First-principles data

Calculations on Ag2ZnSnS4 (space group I-4) with r²SCAN (remark: signs depend on the cell's orientation) yield a SHG coefficient d14 of 24.6 pm/V and a SHG coefficient d31 of 11.3 pm/V.
Calculations on Ta2V3Mn (space group #166) with r²SCAN yield a CIELAB lightness of 83, a CIE 1976 a* coordinate of 1, a colour coordinate b* of -1 and a CIE 1976 a,b chroma of 1.
With r²SCAN, we obtain for Zn5GaAl2 (space group Immm) a nearest-neighbour bond length d(Zn–Al) of 2.63 angstrom, a shortest Zn–Zn distance of 2.66 angstrom and a nearest-neighbour bond length d(Ga–Al) of 2.73 angstrom.
With r²SCAN with HSE06 band edges, we obtain for antisite silicon on the sulfur sublattice in olivine-type Mg2SiS4 (space group #62) (defect on 8d at 0.17, 0.52, 0.25, under the growth conditions where it forms most easily) (remark: further charges may be stable) a midgap formation energy of 3.60 eV.
With r²SCAN+rVV10, we obtain for Rb2Zn3Se4 (space group #72) a nearest-neighbour bond length d(Zn–Se) of 2.44 angstrom and a nearest-neighbour bond length d(Rb–Se) of 3.51 angstrom.
With DD-PBE0, we obtain for tellurium trioxide (space group #167) a median ħω of optical transitions of 10.53 eV.
Calculations on Li2CaPuF8 (space group #82) with r²SCAN yield an enthalpy of formation of -3.77 eV per atom.
With r²SCAN+rVV10, we obtain for Ag15As15Sb20Se50 glass (remark: a learned potential made the glass) a dielectric constant (electronic part) of 12.1 and a static dielectric constant ε0 of 28.3.